Simulation summary

* C11H11N3O2 (P-1): r2SCAN+rVV10 number of 2p electrons per carbon atom in filled states 2.8, C 2p-band center vs. VBM (occupied states) -5.78 eV, number of 1s electrons per hydrogen atom in filled states 0.7, H 1s-band center vs. VBM (occupied states) -6.41 eV, number of 2p electrons per oxygen atom in filled states 4.4, O 2p-band center vs. VBM (occupied states) -4.35 eV
* Ag6GeF12 (R-3): r2SCAN number of 2p electrons per fluorine atom in filled states 5.7, E_F-referenced center of mass of the occupied F 2p partial DOS -4.46 eV
* C12H12N2O2S (P-1): r2SCAN+rVV10 number of 2p electrons per carbon atom in filled states 2.6, C 2p-band center vs. VBM (occupied states) -5.25 eV, number of 1s electrons per hydrogen atom in filled states 0.7, H 1s-band center vs. VBM (occupied states) -5.53 eV, number of 2p electrons per oxygen atom in filled states 4.7, O 2p-band center vs. VBM (occupied states) -4.01 eV
* CuGe12Si16P3 (P1): r2SCAN number of 3p electrons per silicon atom in filled states 2.7, Si 3p-band center vs. VBM (occupied states) -4.23 eV, number of 3p electrons per phosphorus atom in filled states 3.5, P 3p-band center vs. VBM (occupied states) -4.88 eV
* CaCoIr (Imma): r2SCAN number of 3d electrons per cobalt atom in filled states 7.8, E_F-referenced center of mass of the occupied Co 3d partial DOS -2.43 eV, number of 5d electrons per iridium atom in filled states 8.3, E_F-referenced center of mass of the occupied Ir 5d partial DOS -2.79 eV
* CrSiSe2F (P4/mmm): r2SCAN number of 2p electrons per fluorine atom in filled states 5.4, E_F-referenced center of mass of the occupied F 2p partial DOS -8.15 eV
* La2CuIrO6 (P2_1/m): r2SCAN+U number of 5d electrons per iridium atom in filled states 6.7, E_F-referenced center of mass of the occupied Ir 5d partial DOS -3.37 eV, number of 2p electrons per oxygen atom in filled states 4.9, E_F-referenced center of mass of the occupied O 2p partial DOS -3.73 eV
* Sc4AgGaAl2 (R-3m): r2SCAN number of 4p electrons per gallium atom in filled states 2.5, E_F-referenced center of mass of the occupied Ga 4p partial DOS -2.68 eV, number of 3p electrons per aluminum atom in filled states 2.6, E_F-referenced center of mass of the occupied Al 3p partial DOS -2.32 eV